Computed values

Cs2AcScSe4 (P2/m) by r²SCAN + spin-orbit coupling => SO split-off energy 0.35 eV, valence-band spin splitting Δ$_{v}$ 0.00 meV, VB spin-splitting coefficient α 0.00 eV Å, conduction-band spin splitting 0.00 meV, conduction-band spin-splitting coefficient α 0.00 eV Å
BaPt$_{2}$SnAs (No. 11) by r²SCAN => d$_{NN}$(Pt–As) 2.56 angstrom, d$_{NN}$(Pt–Sn) 2.69 angstrom, d$_{NN}$(Ba–Pt) 3.28 angstrom
In$_{2}$GaP$_{2}$As (No. 8) by LAK (remark: doubtful: it includes the strain energy of another functional's geometry) => ΔE$_{f}$ -0.46 eV/atom
GaAlN$_{2}$ (No. 26) by r²SCAN => r2SCAN band gap at room temperature 3.16 eV
TaMnPd$_{2}$ (No. 139) by LDA (remark: not the ground state) => calculated E$_{gap}$ 0.00 eV
Y$_{4}$IrS$_{3}$ (No. 65) by optB88-vdW => density of states N(E) averaged over approximately E$_{F}$ ± 0.2 eV 0.656 states/eV per atom
BiRhO3 (Pnma), (011) surface, ending in half a plane of Rh over O and Bi, from the bulk band edges by r²SCAN => surface EA 3.65 eV
BaSrZrTaO6 (I-4m2) by HSE => density of states N(E) averaged over approximately E$_{F}$ ± 0.4 eV 0.174 states/eV per atom
GaSb/In$_{x}$Ga$_{1-x}$Sb (x = 0.25) heterojunction, strained to GaSb (001) by HSE06 + spin-orbit coupling => conduction-band offset (second layer minus the first layer) -0.107 eV, valence-band offset (first layer minus the second layer) -0.083 eV, calculated band gap E$_{g}$ of the first layer 0.589 eV, calculated band gap E$_{g}$ of the second layer 0.400 eV
IrCu$_{3}$ (No. 166) by r²SCAN => R at λ = 450 nm 60 %, R at λ = 550 nm 66 %, R at λ = 633 nm 69 %, R at λ = 650 nm 68 %
(120)-oriented La$_{3}$Mg$_{4}$Sb$_{5}$O$_{21}$ surface (No. 1) by r²SCAN => surface energy γ 1.36 J m⁻²
HfZrO$_{4}$ (No. 4), Zn$_\text{Zr}$ defect by r²SCAN with HSE06 band edges (remark: further charges may be stable) => (0/2-) level relative to the valence band maximum 1.25 eV, (0/2-) level's depth below the conduction band minimum 4.46 eV
Sr$_{3}$ZnSn$_{3}$ (No. 12) by r²SCAN => V$_{zz}$ at the Zn nucleus -1.88 ×10²¹ V/m², Zn quadrupolar asymmetry parameter η$_{Q}$ 0.38, magnitude of the Zn quadrupole coupling constant 5.55 MHz, highest nuclear quadrupole resonance frequency of zinc 1.62 MHz
CaAgScTe3 (Cmcm) by HSE => calculated E$_{gap}$ 1.06 eV
GaN by HSE => electronic dielectric constant 5.13, index of refraction 2.26, optical birefringence 0.033, optical reflectivity at photon energies below E$_{g}$ 0.150, electronic polarizability 3.14 Å³ per formula unit; vs experimental value: electronic permittivity = 5.35 (wurtzite, high-frequency), refractive index = 2.6 (at 400 nm)
NH$_{4}$CdCl$_{3}$ (No. 62) by r²SCAN+rVV10 (remark: has imaginary modes) => phonon ω$_{min}$ (imaginary modes negative) -171 cm-1, largest phonon frequency in the Brillouin zone 3430 cm-1, highest longitudinal-optic mode frequency at the Brillouin zone centre 3430 cm-1
tetragonal Mn$_{3}$Ga by PET-OMat-S (machine-learned potential) => minimum optical phonon frequency ω$_{min}$ at the Γ point (imaginary modes negative) 191.9 cm-1
(107)-oriented TaMo$_{4}$ surface (No. 139) by r²SCAN => work function 4.33 eV
AgGaTe$_{2}$(110) (I$\bar{4}$2d) covered by NbB$_{2}$(10$\bar{1}$1) (P6/mmm) by r²SCAN+rVV10 => shortest distance across the interface 2.10 angstrom, interface dipole potential 0.09 eV
Li$_{2}$MnS$_{3}$ (No. 12) by r²SCAN => energy above the convex hull 7 meV/atom, cohesive energy 3.69 eV/atom, calculated density 2.88 g/cm^3
Ni$_{2}$IrPt$_{2}$ (No. 166) by r²SCAN => Ni-projected spin moment magnitude from a calculation with spin-orbit coupling 0.97 μ_B, Ir-projected spin moment magnitude from a calculation with spin-orbit coupling 0.55 μ_B, Pt-projected spin moment magnitude from a calculation with spin-orbit coupling 0.23 μ_B, total m$_{s}$ (with SOC) 2.81 μB per formula unit
In$_{8}$As$_{7}$P (No. 216) by r²SCAN+rVV10 => arsenic 4p band centre (filled states only, valence band top at zero) -2.55 eV, P 3p orbital occupancy per atom 3.8, phosphorus 3p band centre (filled states only, valence band top at zero) -2.83 eV
GeSiCSn (No. 9), under 10 GPa by HSE => minimum optical phonon frequency ω$_{min}$ at the Γ point (imaginary modes negative) 97.83 cm-1
ScGa (Cmcm) by r²SCAN => magnitude of the Ga quadrupole coupling constant 10.8 MHz, highest nuclear quadrupole resonance frequency of gallium 6.00 MHz